Calculated properties

- SrAg$_{2}$PuF$_{8}$ (Pmmm): r2SCAN shifted to the HSE06 gap long-wavelength limit of the optical refractive index n$_{∞}$ 1.65, high-frequency dielectric constant ε$_{∞}$ 2.71, index of refraction at 589 nm 1.71, long-wavelength Δn 0.031, birefringence Δn at 589 nm 0.055, absorption threshold for vertical transitions at α = 1 μm⁻¹ 2.36 eV
- Ag$_{2}$AuPS$_{4}$ (Fmm2), electrons as charge carriers: r2SCAN + spin-orbit coupling peak τ-scaled power factor σS²/τ at 300 K 13 ×10¹⁰ W/(m K² s), peak τ-scaled power factor σS²/τ at 600 K 31 ×10¹⁰ W/(m K² s), peak τ-scaled power factor σS²/τ at 900 K 50 ×10¹⁰ W/(m K² s)
- Rb$_{4}$Ac$_{3}$PuO$_{8}$ (R-3m): r²SCAN μ_0M_s 0.18 T
- KFeTaS$_{3}$ (P2$_{1}$/m): r²SCAN formation energy -1.16 eV atom⁻¹
- La3Y4S8 (C2/m): r²SCAN C$_{44}$ 28.9 GPa, C$_{55}$ 30.1 GPa, C$_{66}$ 30.8 GPa, C$_{15}$ -0.8 GPa, C$_{25}$ 0.3 GPa, C$_{35}$ 0.3 GPa
- C$_{3}$H$_{9}$SBr (P2$_{1}$/m): r2SCAN+rVV10 bulk modulus B$_{0}$ 12 GPa
- Sr2NiRh3Ga4 (P-4m2): r²SCAN minimum nickel–gallium bond distance d$_{min}$ 2.47 Å, minimum rhodium–gallium bond distance d$_{min}$ 2.47 Å, minimum strontium–gallium bond distance d$_{min}$ 3.27 Å
- Ni$_{6}$AsTe$_{2}$ (I4mm): r²SCAN worst-axis resistivity scaling figure of merit ρ$_{0}$ × λ 49.4 ×10⁻¹⁶ Ω m²